DFT results

SrCaFePbO6 [F-43m] by DFT-r2SCAN → volume 13 Å³/atom
La₃Y₂ [No. 166] by r2SCAN+SOC → volume 36 Å³/atom
V4WRh5 [Pmmm] by DFT-r2SCAN → volume 14 Å³/atom
Sr₄BiSbBr₂ [No. 10], periodic 1/1 multilayer by DFT-HSE06 → volume 38 Å³/atom